First-principles data

monoclinic Ti$_{2}$Hf$_{3}$S$_{5}$Se$_{5}$ (space group Cm), biaxially strained by -1% in the (010) plane | r²SCAN+D3(BJ) | maximum distance from Se to its first-shell neighbors: 2.693 Å | ε$_{zz}$ (z normal to the (010) plane): 0.263 %